Computed values

Sn₄S₅ [I4/m, #87] was studied in DFT (PBEsol), where its unit cell volume (18 atoms) equals 427.3 Å³ and its volume per atom equals 23.74 Å³. ZnS [Pm-3m] was studied in mBEEF, where its unit cell volume equals 31.87 Å³, its number of formula units Z equals 1 and its volume per atom equals 15.93 Å³. MgZn₇Se₈ [F-43m, #216] was studied in hybrid DFT (HSE06), where its unit cell volume equals 1508 Å³ and its number of formula units Z equals 4. Within DFT (PBEsol), LiAgGa2S4 [I-42m] is found to have a unit cell volume of 322.2 Å³ and a number of atoms in the cell of 16. Within MS-B86bl, Zr₂Nb₂CN₃ [Cmmm, #65] is found to have a unit cell volume of 186.0 Å³ and a number of atoms in the cell of 16. La6BO6N3 [Cmcm] was studied in DFT (r2SCAN), where its unit cell volume (64 atoms) equals 1007 Å³. Within DFT (r2SCAN), CeNiAlGa3 [Cmcm] is found to have a unit cell volume of 413.1 Å³, a number of formula units Z of 4 and a volume per atom of 17.21 Å³. SrSnP₂O₈ [P-3, #147] was studied in vdW-DF3-opt1, where its unit cell volume (12 atoms) equals 150.6 Å³. In₃GaP₃As [Pm, #6] was studied in PET-MAD-S 1.6 (machine-learned potential), where its unit cell volume equals 199.3 Å³ and its number of formula units Z equals 1. La₂RhZn₅ [Cmcm, #63] was studied in DFT (r2SCAN), where its unit cell volume (32 atoms) equals 641.0 Å³. SnGeTe₂ [Pmn2₁, #31] was studied in DFT (LDA), where its unit cell volume equals 223.4 Å³ and its number of formula units Z equals 2. Within DFT (r2SCAN), Al₂STe₂ [Imm2, #44] is found to have a unit cell volume of 296.2 Å³ and a number of atoms in the cell of 10. Ca₂(O₂)F₂ [P-3m1, #164] was studied in r²SCAN+rVV10, where its unit cell volume equals 80.94 Å³ and its number of atoms in the cell equals 6. K₄Sb₂Br₃Cl₉ [P1, #1] was studied in HSEsol, where its unit cell volume equals 1096 Å³, its number of formula units Z equals 2 and its volume per atom equals 30.44 Å³. CsPb₂I₂Cl₃ [C2/c, #15] was studied in DFT (PBE), where its unit cell volume (32 atoms) equals 1184 Å³. Within DFT (r2SCAN), CsZnCdBO₃Cl₂ [R3, #146] is found to have a unit cell volume (hexagonal axes, 27 atoms) of 676.2 Å³. Within rigid-ion Morse (force field), ferroelectric orthorhombic zirconia is found to have a unit cell volume (12 atoms) of 137.0 Å³. Within DFT (r2SCAN), LiGa₃P₂Se₂ [P-4m2, #115] is found to have a unit cell volume of 173.0 Å³, a number of formula units Z of 1 and a volume per atom of 21.63 Å³. Within DFT (PBEsol), GaIn₂AlN₄ [Cmmm, #65] is found to have a unit cell volume of 177.9 Å³ and a number of formula units Z of 2. silver indium telluride [P3m1, #156] was studied in OFR2, where its unit cell volume (4 atoms) equals 133.2 Å³. Within hybrid DFT (HSE06), ZrRhSb [F-43m, #216] is found to have a unit cell volume of 246.0 Å³ and a number of formula units Z of 4. Cu3PO4 [P-43m] was studied in PET-OMat-S (machine-learned potential), where its unit cell volume (8 atoms) equals 92.44 Å³. Li2ZnSi3 [P3m1] was studied in PET-OMat-S (machine-learned potential), where its unit cell volume (6 atoms) equals 93.79 Å³. Within r²SCAN+rVV10, Zr₃Te₃SSe₂ [Cm, #8] is found to have a unit cell volume of 511.4 Å³ and a number of formula units Z of 2. Ti₃Nb₃Pt₂ [Pmm2, #25] was studied in r²SCAN+D3(BJ)-ATM, where its unit cell volume equals 131.5 Å³, its number of formula units Z equals 1 and its volume per atom equals 16.43 Å³. Y₃Pt₂Ni [P4/mmm, #123] was studied in DFT (PBEsol), where its unit cell volume equals 119.6 Å³, its number of atoms in the cell equals 6 and its volume per atom equals 19.93 Å³. Within DFT (r2SCAN), ScTaO4 [Pnc2] is found to have a unit cell volume (Z = 2) of 139.8 Å³. SrAgO₂ [C2/m, #12] was studied in DFT (PBEsol), where its unit cell volume (16 atoms) equals 242.8 Å³. half-Heusler lithium zinc phosphide was studied in r²SCAN+rVV10, where its unit cell volume (Z = 4) equals 184.1 Å³. Within DFT (r2SCAN), InAuAs₂ [C2/m, #12] is found to have a unit cell volume of 179.1 Å³ and a number of atoms in the cell of 8. Within DFT (PBE), tin disulfide [Fd-3m, #227] is found to have a unit cell volume of 1168 Å³ and a number of atoms in the cell of 48. Within DFT (r2SCAN), Na₂HfSi₂O₇ [P-1, #2] is found to have a unit cell volume of 296.9 Å³ and a number of atoms in the cell of 24.